DFT results

SrGaGeH in P3m1 by r2SCAN => elastic stiffness C11 143 GPa, elastic stiffness C12 31.8 GPa, elastic stiffness C13 21.2 GPa, elastic stiffness C33 73.6 GPa, elastic stiffness C44 41.4 GPa, elastic stiffness C14 -15.4 GPa
intermetallic ZnInGa in C2/m by r2SCAN => occupation n_4s per Ga atom 1.4, band center ε_4s − E_F of occupied Ga states -5.70 eV, occupation n_4p per Ga atom 2.2, band center ε_4p − E_F of occupied Ga states -3.70 eV
α-WO3 in P4/nmm, (001) slab, top layer half a layer of O, then W, from the bulk band edges by HSE06 => surface ionization potential 8.6 eV
intermetallic MoRuRhPt in Pmmm by r2SCAN => λ 0.662, electron mean free path λ (300 K) 3.962 nm
lithium barium silicide (Li2BaSi) in Pmmn, electrons in the conduction band by r²SCAN+SOC (remark: The undoped crystal's own electrons and holes change the coefficient by 10 μV/K or more up to 10²⁰ per cm³ at 300 K, up to 10²⁰ at 600 K and up to 10²⁰ at 900 K, and the second set's often at heavier doping and lower temperature too. Those values, of which some even have their sign reversed, hang on the overlap, and on giving electrons and holes the same relaxation time. r2SCAN can close a real gap. HSE06 gives these bands no gap) => Seebeck coefficient S at T = 900 K and doping concentration 1e+18 cm⁻³ 9 μV K⁻¹, Seebeck coefficient S at T = 900 K and doping concentration 1e+19 cm⁻³ 7 μV K⁻¹, Seebeck coefficient S at T = 900 K and doping concentration 1e+20 cm⁻³ -11 μV K⁻¹, Seebeck coefficient S at T = 900 K and doping concentration 1e+21 cm⁻³ -73 μV K⁻¹
ZnAu2F8 in P21/c, Fe on Zn's site, in the growth that favours it most by r²SCAN with HSE06 band edges => defect formation energy of the +1 charge state for E_F at the valence band edge -1.32 eV, defect formation energy of the 0 charge state for E_F at the valence band edge 0.94 eV, defect formation energy of the -1 charge state for E_F at the valence band edge 5.01 eV, defect formation energy of the -2 charge state for E_F at the valence band edge 9.52 eV
Cd2SiTe4 in I-42m by r²SCAN+rVV10 shifted to the HSE06 gap => computed offset of the absorption onset above the band gap 0.18 eV, direct absorption edge (α = 10 μm⁻¹) 2.84 eV, 589 nm absorption coefficient due to k-conserving transitions 0.00 per μm, photovoltaic efficiency limit of a 0.5 μm film from direct optical transitions 11.2 %
MgB4 in Pnma, C on B's site, site 4c at 0.22 0.25 0.85, in the growth that favours it most by r²SCAN with HSE06 band edges (remark: further charges may be stable) => defect formation energy of the +1 charge state for E_F at the valence band edge 1.22 eV
Be2PtBr8 in C2/m by r²SCAN+rVV10 => occupation n_5d per Pt atom 8.4, normalized first moment of the occupied Pt 5d projected density of states about the VBM -3.59 eV, occupation n_4p per Br atom 5.2, normalized first moment of the occupied Br 4p projected density of states about the VBM -2.12 eV
ZrNiH in Cmcm by r2SCAN => CIE L* 80, a* (CIELAB colour) -3, yellowness (b*) 5, chroma C* 6
potassium scandium indium oxide (K3Sc2InO6) in C2/m by HSE06 => computed electronic band gap 5.2 eV
intermetallic CaPd4Sn6 in I-42m by r2SCAN => computed E_g^SOC 0.00 eV
Mo0.75W0.25Se2/PtSeTe bilayer by r²SCAN+rVV10 with HSE06 band edges => barrier height for electrons going from PtSeTe to Mo0.75W0.25Se2 0.0249 eV
Bi3O2S3 in I4/mmm by r²SCAN+rVV10 => formation energy from the elements -0.8 eV atom⁻¹
chalcopyrite MgSnAs2 in I-42d by r²SCAN+SOC (remark: The undoped crystal's own electrons and holes change the coefficient by 10 μV/K or more up to 10¹⁸ per cm³ at 900 K, and the second set's often at heavier doping and lower temperature too. Those values hang on the gap, and on giving electrons and holes the same relaxation time. r2SCAN usually makes a gap too narrow. HSE06 gives these bands a gap of 1.25 eV) => undoped Seebeck coefficient α at 600 K (scattering rate ∝ DOS) -810 μV K⁻¹, undoped Seebeck coefficient α at 900 K (scattering rate ∝ DOS) -533 μV K⁻¹
sodium bismuth niobium oxide (NaBi2NbO6) in Pa-3, gap: HSE06, wavelength: 193, period: 100, width: 30, height: 150 by Meep, on r²SCAN+U with the gap of HSE06 => extinction ratio of the wire-grid polariser at a wavelength of 193 nm 43.7 dB, transmittance of the wire-grid polariser at a wavelength of 193 nm 27 %
lead tin sulfide (Pb3SnS4) in C2/m, (010) slab, t_film = 6.2 Å by HSE06 (remark: doubtful: it includes the strain energy of another functional's geometry) => surface energy γ 0.5 J m-2
Dion–Jacobson layered perovskite KCa2Nb3O10 in P21/m by r2SCAN => E_hull 10 meV/atom, cohesive energy (E_coh) 6.35 eV atom⁻¹, calculated density 4.20 g/cm³
melilite-type Sr2MgGe2O7, N_O defect, on the 2c site with fractional coordinates (0, 0.5, 0.82) by r²SCAN with HSE06 band edges => charge-state transition level (3+/2+) referenced to the VBM 0.04 eV, charge-state transition level (3+/2+) under the CBM 5.45 eV, charge-state transition level (0/-) referenced to the VBM 2.41 eV, charge-state transition level (0/-) under the CBM 3.08 eV
intermetallic MgZr5In6 in C2/m by r2SCAN => elastic stiffness C44 61.5 GPa, elastic stiffness C55 40.6 GPa, elastic stiffness C66 52.0 GPa, elastic stiffness C15 -7.8 GPa, elastic stiffness C25 -5.4 GPa, elastic stiffness C35 11.8 GPa
YPd4Au in F-43m by r2SCAN => yttrium 4d density of states at the Fermi energy per eV per yttrium atom 0.37, palladium 4d density of states at the Fermi energy per eV per palladium atom 0.51, gold 5d density of states at the Fermi energy per eV per gold atom 0.065
intermetallic SrAg3In9 in C2/m by r2SCAN (remark: metallic, and in good metals electrons carry most of the heat) => K/G 6.90, P-wave velocity V_P 2.81 km s⁻¹, speed of sound (transverse waves) 0.98 km s⁻¹, mean sound velocity v_m 1.12 km s⁻¹, Θ_D 115 K, theoretical minimum κ_L 0.32 W/m·K
platinum aluminum chromium oxide (Pt2AlCrO8) in Immm, for T = 600 K by r2SCAN (remark: metallic, and in good metals electrons carry most of the heat; the lattice part leaves out scattering by electrons, so may be too high) => phononic part of the thermal conductivity for heat flow along the crystallographic a axis 30 W/m·K, κ_ph ∥ b 17 W/m·K, κ_L along c 12 W/m·K
SnO on WS2 by r²SCAN+rVV10 with HSE06 band edges => barrier height for electrons going from WS2 to SnO 1.59 eV